HSE gives Mg3HgSe4 (P-43m) a unit cell volume of 216.1 Å³ and a number of formula units Z of 1.

DFT-LDA predicts that ScAlGa2O6 (R3) has a unit cell volume (hexagonal axes, 30 atoms) of 290.4 Å³ and a volume per atom of 9.680 Å³.